DFT results

cubic NaFeAlH₆ in F4̄3m | DFT (r2SCAN) | theoretical weight loss on complete H₂ release: 5.41 %